First-principles data

Crystal  Symmetry  Functional  Density [g/cm³]  Energy above competing phases [meV/atom]  Cohesive energy [eV/atom]
Hg$_2$O  #178  r²SCAN+rVV10  12.20  17  1.73
Cs$_2$Pb$_2$Si$_2$O$_7$  #164  r2SCAN meta-GGA  5.78  -48  5.11